DFT results

| crystal | space group | functional | remark | result |
|---|---|---|---|---|
| Al3IrHf3Ge2 | P-62m | DFT-r2SCAN | - | energy above hull 79 meV/atom; cohesive energy 5.68 eV/atom; states at Fermi level 0.57 per eV per atom; unenhanced Sommerfeld coefficient 12.06 mJ/(mol K²); density 10.34 g/cm³; formation energy with spin-orbit coupling -0.713 eV/atom |
| SnAu2SrGe | P4/nmm | DFT-r2SCAN | - | energy above hull 0.0 meV/atom; cohesive energy 3.71 eV/atom; states at Fermi level 0.34 per eV per atom; unenhanced Sommerfeld coefficient 4.05 mJ/(mol K²); density 9.64 g/cm³; formation energy with spin-orbit coupling -0.568 eV/atom |
| Ni3CaBa | P3m1 | r²SCAN+rVV10 | - | energy above hull 62 meV/atom; cohesive energy 3.85 eV/atom; states at Fermi level 0.64 per eV per atom; unenhanced Sommerfeld coefficient 7.60 mJ/(mol K²); density 4.79 g/cm³ |
| Sc3MgY3S8 | R-3m | DFT-r2SCAN | - | energy above hull 17 meV/atom; cohesive energy 5.50 eV/atom; states at Fermi level 0.29 per eV per atom; unenhanced Sommerfeld coefficient 10.2 mJ/(mol K²); density 3.71 g/cm³ |
| V3Ru2 | P4/mmm | DFT-r2SCAN | - | energy above hull 39 meV/atom; cohesive energy 5.64 eV/atom; states at Fermi level 0.83 per eV per atom; unenhanced Sommerfeld coefficient 9.75 mJ/(mol K²); density 8.86 g/cm³ |
| CoNiB2 | Amm2 | DFT-r2SCAN | - | energy above hull 18 meV/atom; cohesive energy 5.69 eV/atom; states at Fermi level 0.28 per eV per atom; unenhanced Sommerfeld coefficient 2.60 mJ/(mol K²); density 7.41 g/cm³ |
| WC-type ruthenium monoboride (RuB) | - | DFT-r2SCAN | - | energy above hull 0.0 meV/atom; cohesive energy 6.60 eV/atom; states at Fermi level 0.25 per eV per atom; unenhanced Sommerfeld coefficient 1.18 mJ/(mol K²); density 9.24 g/cm³ |
| Zn8Cu3Sr3 | Immm | DFT-r2SCAN | - | energy above hull 51 meV/atom; cohesive energy 2.23 eV/atom; states at Fermi level 0.41 per eV per atom; unenhanced Sommerfeld coefficient 13.6 mJ/(mol K²); density 5.81 g/cm³ |
| Na2AuSn3 | P63/mmc | DFT-r2SCAN | - | energy above hull 0.0 meV/atom; cohesive energy 2.88 eV/atom; states at Fermi level 0.14 per eV per atom; unenhanced Sommerfeld coefficient 2.04 mJ/(mol K²); density 6.49 g/cm³; formation energy with spin-orbit coupling -0.319 eV/atom |
| Nb3SiN | Cmcm | DFT-r2SCAN | - | energy above hull 29 meV/atom; cohesive energy 6.68 eV/atom; states at Fermi level 0.36 per eV per atom; unenhanced Sommerfeld coefficient 4.25 mJ/(mol K²); density 7.56 g/cm³ |
| Sr2Ni3AgAs4 | P-4m2 | DFT-r2SCAN | - | energy above hull 50 meV/atom; cohesive energy 3.84 eV/atom; states at Fermi level 0.35 per eV per atom; unenhanced Sommerfeld coefficient 8.4 mJ/(mol K²); density 6.89 g/cm³ |
| CaBe2Ge2-type Ir2TbSi2 | - | DFT-r2SCAN | 4f levels left out | energy above hull 29 meV/atom; states at Fermi level 0.44 per eV per atom; unenhanced Sommerfeld coefficient 5.20 mJ/(mol K²); density 12 g/cm³; formation energy with spin-orbit coupling -1.151 eV/atom |